First-principles data

HfZrO4 (Pc), Sc on Hf's site next to Y on Hf's site, an ordered alloy
functional: hybrid DFT (HSE06)
remark: the host may rearrange around Sc_Hf–Y_Hf(+2); the host may rearrange around Sc_Hf–Y_Hf(+1)
(2+/+) CTL above the VBM: 0.43 eV
(2+/+) CTL below the CBM: 5.16 eV

As1 Be1 P1 Sn1 (I2<sub>1</sub>2<sub>1</sub>2<sub>1</sub>), terbium incorporated on the tin sublattice
functional: r2SCAN with HSE06 band edges
remark: 4f levels left out
(0/-) CTL above the VBM: 0.03 eV
(0/-) CTL below the CBM: 1.35 eV